With r2SCAN+U, we obtain for tetragonal O3PbV (space group P4mm, no. 99) (calculated at 300 K) a lattice thermal conductivity (a) of 13 W/(m K), a lattice thermal conductivity (b) of 13 W/(m K) and a lattice thermal conductivity (c) of 7.8 W/(m K).
With r2SCAN+rVV10, we obtain for triclinic Bi4Mo2O13 (space group P1, no. 1) an exfoliation energy of 33.2 meV/Å² and an exfoliation energy without the dispersion term of 15.4 meV/Å².
With r2SCAN, we obtain for Mn2CoPtN (space group P4/mmm) a shear modulus of 86.7 GPa, a Young's modulus of 222 GPa, a Poisson ratio of 0.28, a density of 10.5 g/cm³, a hydrostatic bulk modulus of 165 GPa and a universal anisotropy index of 0.16.
With r2SCAN, we obtain for RhSnPb (space group Pba2) (2 + 2 superlattice) a density of 10.84 g/cm³, a mean distance to the nearest neighbour of 2.784 Å, a lattice constant a of 6.453 Å, a lattice constant b of 6.461 Å, a lattice constant c of 12.60 Å and a mean distance from Sn to its 4 nearest neighbours of 2.783 Å.
With r2SCAN shifted to the HSE06 gap, we obtain for cubic K4Np3O12Pb (space group Im-3m, no. 229) an onset of direct absorption at 10 per μm of 3.92 eV, a direct absorption at 589 nm of 0.00 per μm and an efficiency of an ideal solar cell 0.5 μm thick by direct absorption of 1.4 %.
Calculations on orthorhombic NH4Al(CO3)(OH)2 (space group Pnma, no. 62) with HSE06 yield an electronic permittivity of 2.42, a refractive index of 1.55, a birefringence of 0.129, a reflectance below the gap of 0.047 and an electronic polarisability of 8.39 Å³ per formula unit.
With r2SCAN, we obtain for orthorhombic Bi3SbTi2 (space group Fmm2, no. 42) a plasma frequency of 2.17 eV, a rms Fermi velocity of 3.92 ×10⁵ m/s, a resistivity times mean free path of 43.7 ×10⁻¹⁶ Ω m², a lowest plasma frequency of 2.02 eV, a highest plasma frequency of 2.39 eV and a resistivity times mean free path along best axis of 37.2 ×10⁻¹⁶ Ω m².
Calculations on tetragonal Pt2YZn4 (space group P4_2/mnm, no. 136) with r2SCAN (remark: metallic, and in good metals electrons carry most of the heat) yield a bulk over shear modulus of 4.08, a longitudinal sound speed of 3.93 km/s, a transverse sound speed of 1.69 km/s, a mean sound speed of 1.91 km/s, a Debye temperature of 222 K and a minimum lattice thermal conductivity of 0.62 W/(m K).